DFT (PBEsol) run on Mo1 Zn4 Zr1 [No. 216], +0.5% biaxial strain in the (111) plane finished: lowest optical phonon at the zone centre (negative if imaginary) = 98.08 cm⁻¹
DFT (r2SCAN) run on (211)-oriented Ho2 In1 Pd2 surface [No. 127] finished: work function = 3.60 eV
DFT (r2SCAN) run on Na3Mn2InS6 [P-1] finished: electron mass (at 10° from [110]) = 0.99 m_e, electron mass (at 16° from [1−11]) = 2.8 m_e, electron mass (at 18° from [1−1−1]) = 20 m_e
r²SCAN with HSE06 band edges run on dimagnesium silicate [No. 36], point defect v_Mg, site 4a at 0 0.36 0.17 finished: unpaired electrons (charge -1) = 1, unpaired electrons (charge -2) = 0.00
HSE06+SOC run on Ga2 S2 Se2 Sr1 [No. 66], n-type conduction finished: Seebeck coefficient at 900 K (doping 1e+18 per cm³) = -587 μV/K, Seebeck coefficient at 900 K (doping 1e+19 per cm³) = -392 μV/K, Seebeck coefficient at 900 K (doping 1e+20 per cm³) = -216 μV/K, Seebeck coefficient at 900 K (doping 1e+21 per cm³) = -87 μV/K
DFT (r2SCAN) run on (211)-oriented Co1 Ni7 surface [No. 225] finished: adsorption energy of whole H2O in r2SCAN = -0.70 eV
PET-OMAD-S (machine-learned potential) run on CsAlTe2 [C2] (remark: doubtful) finished: shear modulus (Hill average) = 2.83 GPa, Young's modulus (Hill average) = 7.38 GPa, Poisson's ratio (Hill average) = 0.303, longitudinal speed of sound in a polycrystal = 1.599 km/s, transverse speed of sound in a polycrystal = 0.850 km/s, elastic Debye temperature = 80.13 K
HSEsol run on Cu1 Fe4 Ta5 [No. 123] finished: magnetic moment = 0.42 μB per atom
r²SCAN with HSE06 band edges run on film of crystalline ScWN2 on amorphous ZrO2, interfacial oxygen 7 nm⁻² (remark: a learned potential made the glass; doubtful) finished: hole barrier = 3.221 eV
r²SCAN+D3(BJ) run on In2 Mg1 S3 Se1 [No. 1] finished: hole mass (harmonic mean over directions) = 0.574 m_e
DFT (r2SCAN) run on Al1 As1 O6 Sr2 [No. 225], +1% uniaxial strain along [111] finished: lowest optical phonon at the zone centre (negative if imaginary) = 124.1 cm⁻¹, mean electronic relative permittivity = 3.803, long-wavelength refractive index (mean over directions) = 1.950, birefringence (extraordinary less ordinary index) = 0.003
r²SCAN+rVV10 run on Bi2 Ru1 [No. 58] finished: volume = 23.7 Å³ per atom
DFT (r2SCAN) run on Ca1 F6 Ga1 In1 [No. 149] finished: distance to the next valence band = 2.94 eV
r²SCAN+rVV10 run on C8H5NO2 [No. 2] finished: distance to the next valence band = 0.06 eV
PBEsol+DMFT run on Au2CrO2 [P-3m1], -0.5% biaxial strain in the (0001) plane finished: largest lasting moment of a d shell in the paramagnet = 2.823 μB, largest instantaneous moment of a d shell = 3.002 μB
DFT (r2SCAN) run on Si3H4 [P21/m] finished: formation energy = 0.03 eV per atom